[PBEsol] Al2Ga2NAs3 in Pmm2: DOS within ~0.2 eV of E_F = 0.036 states/eV per atom
[LDA] ScLuO3 in R-3c: calculated direct band gap = 2.877 eV
[r2SCAN+rVV10] Cmcm ZrSi2(021) on P6/mmm YGa2(11-20): work of separation = 2.24 J/m2, shortest interatomic distance across the interface = 2.35 angstrom, contact potential difference V_CPD = 0.482 eV
[r2SCAN] Sr2IrIn3 in P6_3/mmc: reflectance at a wavelength of 450 nm = 51 %, reflectance at a wavelength of 550 nm = 54 %, reflectance at a wavelength of 633 nm = 52 %, reflectance at a wavelength of 650 nm = 52 %
[r2SCAN+rVV10] Cs2PrSmSe4 in P2/m: conduction-band effective mass = 0.50 m₀
[r2SCAN] Cu2Zn8Al in C2/m (remark: elastically unstable): elastic stiffness constant C44 = -1.1 GPa, elastic stiffness constant C55 = 28.8 GPa, elastic stiffness constant C66 = 40.0 GPa, elastic stiffness constant C15 = -0.9 GPa, elastic stiffness constant C25 = 0.0 GPa, elastic stiffness constant C35 = -13.7 GPa
[r2SCAN] Y2HfTaN4 in P2/m: visible transmittance T_vis at a film thickness of 10 nm = 67 %, width of the hyperbolic region = 0.00 eV, mean interband ε″ (800–2500 nm) = 30
[rVV10] V5Ir in Cmmm: DOS within ~0.2 eV of E_F = 0.833 states/eV per atom
[r2SCAN+D3(BJ)] Ca3YAl8 in P3m1, Sc incorporated on the Ca sublattice (ScCa) (next to 12 Al and 4 Ca), 1 in 9: DOS within ~0.4 eV of E_F = 0.496 states/eV per atom
[r2SCAN+U] SnVO4 in I4_1md, at 300 K: phonon thermal conductivity = 5.0 W/mK, κ_lat without phonon-isotope scattering = 5.0 W/mK, phonon thermal conductivity for a grain size of 100 nm = 3.8 W/mK, thermal diffusivity due to phonons = 1.8 mm²/s, isochoric volumetric heat capacity = 2.80 MJ/(m³ K), heat-capacity-weighted anharmonic phonon linewidth as a percentage of frequency = 4.1
[r2SCAN shifted to the HSE06 gap] NaEu(CO3)2 in Pmc21: refractive index at 589 nm for light polarized along a = 2.53, index of refraction for b-polarized light (589 nm) = 2.56, refractive index for 589 nm light polarised parallel to the c-axis = 1.89
[r2SCAN+rVV10 shifted to the HSE06 gap] C9H5N3 in P2_1/c: long-wavelength refractive index = 1.95, high-frequency dielectric constant = 3.82, 589 nm refractive index = 2.08, Δn (long-wavelength limit) = 0.646, optical birefringence at 589 nm = 0.798, Abbe value = 8.7
[r2SCAN] Cu8O7 in Cm: elastic stiffness constant C46 = -1.7 GPa
[r2SCAN] MgInGaSn in F-43m: abs. cross section per particle volume (small sphere in water, 400–700 nm) = 3.3 μm²/μm³, abs. cross section per particle volume (small sphere in water, 700–1350 nm) = 0.79 μm²/μm³
[r2SCAN] Li2PdPtH6 in R-3: abs. cross section per particle volume (small sphere in water, 400–700 nm) = 22 μm²/μm³, abs. cross section per particle volume (small sphere in water, 700–1350 nm) = 7.9 μm²/μm³
[HSE06] ScAlSi2 in P-3m1: ΔE_f = -0.36 eV atom⁻¹